| formula | symmetry | case | theory | result | expt. |
|---|---|---|---|---|---|
| MoNaSbO5 (100) | P21/c | outermost layer O, subsurface Na | r2SCAN | surface energy 0.53 J m-2 | - |
| bismuth niobate | P2/c | - | DSH | theoretical band-gap energy 3.82 eV | BiNbO4 (phase not stated): band gap = 3.5 eV |